Computed values

Crystal	Symmetry	Functional	Result
tetragonal Y2Cu4GaSi3	P-4m2	r²SCAN	cell volume (10 atoms) 158.1 Å³; volume per atom 15.81 Å³
orthorhombic MgBeH4	Cmcm	r2SCANh	cell volume 212.4 Å³; number of formula units Z 4